{"compound": "NaSrScF6", "space_group": "P-31c", "method": "r2SCAN", "number of electrons in occupied 3d states per Sc atom": 1.0, "band center ε_3d − E_VBM of occupied Sc states [eV]": -1.58, "number of electrons in occupied 2p states per F atom": 5.7, "band center ε_2p − E_VBM of occupied F states [eV]": -0.87}